DFT results

Crystal, Symmetry, System, Method, Result
tetragonal V₃Mn₂Rh, #123, -, r2SCAN with spin–orbit coupling, orbital moment of Rh for a-axis magnetisation 0.031 Bohr magnetons
orthorhombic CeTeCl(101), #62, "top layer CeTe, then Te, from the bulk band edges", r2SCAN+rVV10, E_vac − E_VBM 4.93 eV